Simulation summary

formula; space group; functional; E_form [eV per atom]
potassium tantalum oxide (K₃TaO₄); C2/m; r2SCAN+rVV10; -2.48
CaBePH; P3m1; DFT-HSE06; -0.85
potassium strontium chromium oxide (K₂SrCr₂O₈); R3̄m; DFT-r2SCAN; -2.35
SbAsTeSe₂; R3m; HSE06+D3; -0.16
rubidium palladium fluoride (Rb₂PdF₆); P6₃mc; DFT-r2SCAN; -2.34
lanthanum cobalt oxide (LaCoO₂); R3̄m; r2SCANh; -2.56
RbIF₆; Fm3̄m; DFT-r2SCAN; -2.00
scandium aluminum oxide (Sc₃AlO); Pm3̄m; DFT-PBE; -1.46